Simulation summary

| compound | symmetry | method | highest polar longitudinal frequency [cm-1] |
|---|---|---|---|
| perovskite EuFeO₃ | - | PBEsol+U | 615 |
| monoclinic ScGa₃N₄ | Cm | r²SCAN | 739 |
| rhombohedral GaSiTe | R3̄m | r2SCAN and r2SCAN+rVV10 | 341 |
| orthorhombic ZnFeAlO₄ | Imma | r2SCAN+U and HSE06 | 738 |
| tetragonal CsGa₃ | I4̄m2 | r²SCAN | 249 |
| rhombohedral BaNi₄O₈ | R3̄m | r2SCAN+U and HSE06 | 670 |
| cubic Ba₂CrTaO₆ | Fm3̄m | r2SCAN+U and HSE06 | 701 |
| Rb2WO4 | C2/m | r²SCAN | 937 |